{"compound": "NiCo4Te10", "space_group": "C2/m", "method": "r²SCAN", "ρ [g/cc]": 7.69, "cohesive energy [eV per atom]": 3.23, "DOS at EF [per eV per atom]": 0.464}
{"compound": "La2FeRhTe6", "space_group": "No. 14", "method": "r2SCAN+rVV10", "ρ [g/cc]": 7.13, "decomposition energy (negative if stable) [meV/atom]": 95, "cohesive energy [eV per atom]": 4.46, "DOS at EF [per eV per atom]": 0.16}
{"compound": "pyrite-type zinc disulfide", "method": "r²SCAN", "ρ [g/cc]": 4.09, "decomposition energy (negative if stable) [meV/atom]": 145, "cohesive energy [eV per atom]": 2.97}
{"compound": "RhPt", "space_group": "No. 166", "method": "r²SCAN", "ρ [g/cc]": 17.05, "decomposition energy (negative if stable) [meV/atom]": 26, "cohesive energy [eV per atom]": 5.56, "DOS at EF [per eV per atom]": 1.64}
{"compound": "amorphous Al52Ta35Si8Ti5 oxide", "method": "a learned potential", "mass density [g/cc]": 4.765, "number density of atoms [atoms/nm³]": 74.258, "average cation coordination number": 4.792}
{"compound": "amorphous Zr50La30Hf20 oxide", "method": "r2SCAN+rVV10", "remark": "a learned potential made the glass", "mass density [g/cc]": 6.524, "Young's modulus (Y) [GPa]": 114, "average cation coordination number": 6.60, "average bond distance [Å]": 2.248, "formation energy [eV per atom]": -3.73}
{"compound": "Mg2ZrO3", "space_group": "P63/mmc", "method": "r²SCAN", "ρ [g/cc]": 4.92, "decomposition energy (negative if stable) [meV/atom]": 266, "cohesive energy [eV per atom]": 5.62}
{"compound": "KSbP2Se6", "space_group": "P21", "method": "rev-vdW-DF2", "ρ [g/cc]": 4.26, "decomposition energy (negative if stable) [meV/atom]": -22}